Computed values

wurtzite ZnS, initial structure: wurtzite / PET-OMat-S (machine-learned potential) / relative energy vs. the P3m1 polymorph: 2.12 meV per atom